{"compound": "BaCF", "space_group": "C2/m, No. 12", "method": "DFT (r2SCAN)", "distance to the next valence band [eV]": 0.71}
{"compound": "AgAs2Br", "space_group": "P3m1", "method": "r²SCAN+rVV10", "distance to the next valence band [eV]": 0.47}
{"compound": "LaNaSe₄Sn₂", "space_group": "P2/m, No. 10", "method": "r²SCAN+rVV10", "distance to the next valence band [eV]": 0.68}
{"compound": "C₁₁H₂₀N₂O₂", "space_group": "Pc, No. 7", "method": "r²SCAN+rVV10", "distance to the next valence band [eV]": 0.02}
{"compound": "Cl₅Cs₂Rb₃", "space_group": "C2/m, No. 12", "method": "r²SCAN+rVV10", "distance to the next valence band [eV]": 0.00}
{"compound": "Ag₂BS₄Sb", "space_group": "Pmn2₁, No. 31", "method": "DFT (r2SCAN)", "distance to the next valence band [eV]": 0.02}
{"compound": "Ba₃LaNb₃O₁₂", "space_group": "R3m, No. 160", "method": "DFT (r2SCAN)", "distance to the next valence band [eV]": 0.00}
{"compound": "Ag₂F₆Pt", "space_group": "R-3, No. 148", "method": "r²SCAN+rVV10", "distance to the next valence band [eV]": 0.00}
{"compound": "BiGa2AlS6", "space_group": "C2/c", "method": "DFT (r2SCAN)", "distance to the next valence band [eV]": 0.00}
{"compound": "C7H13ClOPdS", "space_group": "P-1", "method": "r²SCAN+rVV10", "distance to the next valence band [eV]": 0.18}
{"compound": "BrI₆Nb₃Se", "space_group": "P3m1, No. 156", "method": "r²SCAN+rVV10", "distance to the next valence band [eV]": 0.00}
{"compound": "P₃RhSi₃", "space_group": "P1, No. 1", "method": "DFT (r2SCAN)", "distance to the next valence band [eV]": 0.35}
{"compound": "Li5NpO6", "space_group": "C2/m", "method": "DFT (r2SCAN)", "distance to the next valence band [eV]": 0.24}
{"compound": "AlCa₂Na₅O₁₆P₄", "space_group": "Cc, No. 9", "method": "DFT (r2SCAN)", "distance to the next valence band [eV]": 0.00}
{"compound": "C₁₀H₁₀N₂O₄", "space_group": "P2₁/c, No. 14", "method": "r²SCAN+rVV10", "distance to the next valence band [eV]": 0.00}
{"compound": "BaO₅PtY₂", "space_group": "P4/mbm, No. 127", "method": "DFT (r2SCAN)", "distance to the next valence band [eV]": 0.00}
{"compound": "Ba4AsCl5", "space_group": "Immm", "method": "r²SCAN+rVV10", "distance to the next valence band [eV]": 0.10}
{"compound": "Cs2Rb3F5", "space_group": "C2/m", "method": "DFT (r2SCAN)", "distance to the next valence band [eV]": 0.00}
{"compound": "AlGaMgO₄", "space_group": "Imma, No. 74", "method": "DFT (r2SCAN)", "distance to the next valence band [eV]": 0.14}
{"compound": "BiCl₆RbSr", "space_group": "P-31c, No. 163", "method": "r²SCAN+rVV10", "distance to the next valence band [eV]": 0.00}
{"compound": "Sr4CrN4", "space_group": "Pnma", "method": "DFT (r2SCAN)", "distance to the next valence band [eV]": 0.00}
{"compound": "Br₂Cl₃RbTl₄", "space_group": "Immm, No. 71", "method": "r²SCAN+rVV10", "distance to the next valence band [eV]": 0.09}
{"compound": "Ag₂Br₆Cs₂Sr", "space_group": "C2/m, No. 12", "method": "r²SCAN+rVV10", "distance to the next valence band [eV]": 0.09}
{"compound": "BrCsHI", "space_group": "Pm, No. 6", "method": "r²SCAN+rVV10", "distance to the next valence band [eV]": 0.01}